Calculated properties

Crystal & Symmetry & Case & Functional & Remark & Result \\
\hline
alpha-Al2O3 & R-3c & Ru on Al's site, in the growth that favours it most & r²SCAN with HSE06 band edges & further charges may be stable & defect formation energy E^f for a mid-gap Fermi level 1.68 eV \\
Cs2HgOH & #11 & - & r²SCAN+rVV10 & - & Im ε_inter at ħω = 0.5 eV 9.6; Im ε_inter at ħω = 0.75 eV 9.4; Im ε_inter at ħω = 1 eV 5.0; Im ε_inter at ħω = 1.25 eV 2.4; Im ε_inter at ħω = 1.5 eV 1.2; Im ε_inter at ħω = 2 eV 1.2 \\
Sr3MoO6 & P21/c & electrons & HSE06 + SOC & - & Seebeck coefficient (1e+18 cm⁻³ doping, 300 K) -542 μV/K; Seebeck coefficient (1e+19 cm⁻³ doping, 300 K) -347 μV/K; Seebeck coefficient (1e+20 cm⁻³ doping, 300 K) -182 μV/K; Seebeck coefficient (1e+21 cm⁻³ doping, 300 K) -76 μV/K \\
CaMgIr & #189 & - & r2SCAN & - & volume-specific absorption cross-section σ_abs/V of a small sphere in H₂O (400–700 nm) 18 μm²/μm³; volume-specific absorption cross-section σ_abs/V of a small sphere in H₂O (700–1350 nm) 4.8 μm²/μm³ \\
SrCuScS3 & #63 & at 300 K & r2SCAN & - & phononic part of the thermal conductivity 2.8 W m⁻¹ K⁻¹; κ_lat without phonon-isotope scattering 2.8 W m⁻¹ K⁻¹; lattice contribution to the thermal conductivity with 100 nm grains 2.1 W m⁻¹ K⁻¹; thermal diffusivity of the lattice 1.5 mm²/s; C_V 1.90 MJ/(m³ K); anharmonic phonon line width in % of frequency (heat-capacity-weighted average) 2.5 \\
HfGeO4 & I41/a & Nb on Hf's site & r²SCAN with HSE06 band edges & - & donor level (0/+1) above E_v 3.55 eV; donor level (0/+1) below E_c 2.66 eV; acceptor level (-1/0) above E_v 5.03 eV \\
C2Cl4N3P & #63 & -0.5% biaxial strain in the (001) plane & r²SCAN+D3(BJ) & - & theoretical band gap E_g 3.95 eV \\
HfTi2C & #166 & - & r2SCAN & - & average QTAIM charge of Hf -0.54 e; average QTAIM charge of Ti 1.30 e; average QTAIM charge of C -2.06 e \\